Simulation summary

According to PET-OMat-S (machine-learned potential), orthorhombic PtRb$_{2}$BrCl$_{2}$I in Amm2, #38 has a unit-cell volume of 534.7 Å³ and a number of atoms in the cell of 14.